{"compound": "NiNSe", "space_group": "P2_1/c", "method": "r²SCAN+rVV10", "unit-cell volume [Å³]": 207.7, "number of formula units Z": 4, "volume per atom [Å³]": 17.31}